DFT results

With r²SCAN, we obtain for cubic Yb₄Pd₇Ge₆ (ytterbium palladium germanide) (No. 229) an average volume per atom of 18.0 Å^3/atom.

With r2SCAN+U, we obtain for rhombohedral MgCoFe₄O₈ (magnesium cobalt iron oxide) (No. 160) a calculated energy gap of 1.31 eV.

With r²SCAN, we obtain for the (101) surface plane of orthorhombic Mg₂Au intermetallic (No. 62) a surface energy of 0.92 J/m2.

With PBEsol on HSE06 bands + SOC, we obtain for trigonal BeZnS₂ (beryllium zinc sulfide) (No. 156) (+1% uniaxial strain along [0001]) an isotropically averaged electron mobility μe at 300 K of 76.60 cm² V⁻¹ s⁻¹, a μn (∥ stress, 300 K) of 70.78 cm² V⁻¹ s⁻¹, a mean electron mobility transverse to the applied stress at 300 K of 79.51 cm² V⁻¹ s⁻¹, a μh (300 K, directional average) of 51.56 cm² V⁻¹ s⁻¹, a hole mobility parallel to the applied stress at 300 K of 34.15 cm² V⁻¹ s⁻¹ and an average μh normal to the stress axis at 300 K of 60.26 cm² V⁻¹ s⁻¹.